Within DFT-r2SCAN, Sr2Pd6As (Fm-3m) is found to have a volume of the unit cell of 692.3 Å³ and a number of atoms in the cell of 36.
SnGe2N4 (I-42d, tetragonal) was studied in optB88-vdW, where its volume of the unit cell (Z = 4) equals 360.4 Å³ and its volume per atom equals 12.87 Å³.